Task: estimate the DFT-r2SCAN result for Y<sub>4</sub>BiSe<sub>2</sub> in Cmcm.
Answer: unit cell volume 761.6 Å³, number of atoms in the cell 28 and volume per atom 27.20 Å³

Task: estimate the vdW-DF result for Pd3Hg in I4/mmm.
Answer: unit cell volume 141.6 Å³ and number of formula units Z 2

Q: What does r²SCAN+rVV10 give for Ca<sub>4</sub>MgTeSe<sub>4</sub> in I4/m?
A: The unit cell volume is 518.8 Å³ and the number of formula units Z is 2.

Q: What does DFT-r2SCAN give for α-silver metavanadate?
A: The unit cell volume is 577.2 Å³ and the number of formula units Z is 8.

Q: What does DFT-r2SCAN give for La<sub>4</sub>PdIn<sub>3</sub> in P4/mmm?
A: The unit cell volume (8 atoms) is 234.0 Å³.

Q: What does rev-vdW-DF2 give for LiCuRuBr<sub>6</sub> in R3?
A: The unit cell volume (hexagonal axes) is 647.9 Å³, the number of formula units Z is 3 and the volume per atom is 24.00 Å³.

Task: estimate the r²SCAN+rVV10+SOC result for Ru2PtGa3 in P4/mmm.
Answer: unit cell volume 82.27 Å³ and number of formula units Z 1

Task: estimate the r²SCAN+rVV10 result for ScBiFe<sub>2</sub>O<sub>6</sub> in R3 (remark: not the ground state).
Answer: unit cell volume (hexagonal axes) 349.8 Å³ and number of atoms in the cell 30

Task: estimate the DFT-r2SCAN result for Ga3Pu(BO3)4 in C2.
Answer: unit cell volume 391.6 Å³, number of formula units Z 2 and volume per atom 9.790 Å³

Q: What does DFT-r2SCAN give for Ga<sub>2</sub>AlN<sub>3</sub> in Cmc2<sub>1</sub>?
A: The unit cell volume is 265.0 Å³ and the number of atoms in the cell is 24.

Task: estimate the DFT-r2SCAN result for wurtzite MgTe in P63mc.
Answer: unit cell volume (4 atoms) 135.2 Å³

Q: What does DFT-PBEsol give for Al<sub>5</sub>Ga<sub>3</sub>O<sub>12</sub> in P1 (remark: doubtful: the cell isn't fully relaxed)?
A: The unit cell volume is 174.8 Å³, the number of formula units Z is 1 and the volume per atom is 8.739 Å³.

Task: estimate the DFT-r2SCAN result for CaInSiH in P3m1.
Answer: unit cell volume 79.53 Å³, number of atoms in the cell 4 and volume per atom 19.88 Å³

Task: estimate the SG4 result for Mg<sub>4</sub>Nb<sub>4</sub>FeRu<sub>3</sub>Ni<sub>4</sub> in P-43m.
Answer: unit cell volume (16 atoms) 226.6 Å³

Task: estimate the r²SCAN+U result for Cs<sub>2</sub>Co<sub>2</sub>O<sub>5</sub> in R-3m.
Answer: unit cell volume (hexagonal axes, Z = 3) 512.2 Å³

Task: estimate the DFT-PBEsol result for Ni<sub>2</sub>As in Fm-3m.
Answer: unit cell volume (Z = 4) 157.1 Å³

Task: estimate the DFT-r2SCAN result for Y<sub>2</sub>AuZn<sub>3</sub> in P4mm.
Answer: unit cell volume (Z = 1) 119.6 Å³

Q: What does r²SCANh give for BaTa<sub>6</sub>O<sub>16</sub> in Amm2?
A: The unit cell volume is 599.8 Å³ and the number of atoms in the cell is 46.

Q: What does rVV10 give for Hf<sub>3</sub>S<sub>3</sub>SeTe<sub>2</sub> in P31m?
A: The unit cell volume (Z = 1) is 236.7 Å³ and the volume per atom is 26.30 Å³.

Task: estimate the HSEsol result for CaBe<sub>2</sub>N<sub>2</sub> in I4/mcm.
Answer: unit cell volume (Z = 4) 204.2 Å³

Q: What does DFT-r2SCAN give for ThAl in Pnma?
A: The unit cell volume is 216.3 Å³, the number of formula units Z is 4 and the volume per atom is 27.04 Å³.

Q: What does r²SCAN+U give for BaLaNiTcO<sub>6</sub> in P1?
A: The unit cell volume is 126.9 Å³ and the number of formula units Z is 1.

Task: estimate the MACE-MPA-0 (machine-learned potential) result for rubidium aluminate in I-42d.
Answer: unit cell volume 257.9 Å³, number of formula units Z 4 and volume per atom 16.12 Å³

Task: estimate the MS-PBEl result for Cd<sub>4</sub>Au<sub>4</sub>InSn<sub>3</sub> in P-43m.
Answer: unit cell volume 278.4 Å³ and number of atoms in the cell 12

Q: What does DFT-HSE06 give for Ta<sub>2</sub>Co<sub>7</sub> in C2/m (remark: doubtful)?
A: The unit cell volume is 232.0 Å³, the number of atoms in the cell is 18 and the volume per atom is 12.89 Å³.

Task: estimate the DFT (LDA) result for SiSH<sub>2</sub> in Cm.
Answer: unit cell volume (8 atoms) 124.9 Å³ and volume per atom 15.61 Å³

Task: estimate the DFT-r2SCAN result for Ag<sub>2</sub>SbGaSe<sub>4</sub> in Ama2.
Answer: unit cell volume (32 atoms) 891.0 Å³

Q: What does PET-OMat-S (machine-learned potential) give for V<sub>2</sub>Ir<sub>3</sub>Al in P4/mmm?
A: The unit cell volume (6 atoms) is 83.32 Å³.

Task: estimate the PET-OMAD-S (machine-learned potential) result for Pb<sub>2</sub>TeS in C2/m.
Answer: unit cell volume 235.4 Å³ and number of formula units Z 2

Task: estimate the DFT-r2SCAN result for Rh6CuNiAl4 in I4/mmm.
Answer: unit cell volume 311.9 Å³, number of formula units Z 2 and volume per atom 13.00 Å³

Task: estimate the DFT-PBE result for Ru<sub>3</sub>Pd in Pm-3m.
Answer: unit cell volume 56.30 Å³, number of formula units Z 1 and volume per atom 14.08 Å³

Task: estimate the DFT-HSE06 result for HfNbGaC in P-3m1.
Answer: unit cell volume 122.1 Å³, number of atoms in the cell 8 and volume per atom 15.27 Å³